PBEsol+DMFT run on AgMnSc2 in P4/mmm finished: electronic specific heat coefficient Cel/T = 19.696 mJ/(mol K²)
PBEsol+DMFT run on PdHf4 in I4/mmm finished: electronic specific heat coefficient Cel/T = 11.280 mJ/(mol K²)
PBEsol+DMFT run on In2AgNi2Pd3 in R3m finished: electronic specific heat coefficient Cel/T = 20.784 mJ/(mol K²)
PBEsol+DMFT run on PbNi10SiAs2 in I4/mmm finished: electronic specific heat coefficient Cel/T = 32.00 mJ/(mol K²)
PBEsol+DMFT run on CoIr(11-20) surface in P-6m2, slab thickness = 4.0 Å finished: electronic specific heat coefficient Cel/T = 50.36 mJ/(mol K²)
PBEsol+DMFT run on Sn2AuNi3Sb in P1 finished: electronic specific heat coefficient Cel/T = 9.520 mJ/(mol K²)
PBEsol+DMFT run on SnIn2Ni3 in P6/mmm finished: electronic specific heat coefficient Cel/T = 11.268 mJ/(mol K²)
PBEsol+DMFT run on MoMn2Pt in P4/mmm finished: electronic specific heat coefficient Cel/T = 30.604 mJ/(mol K²)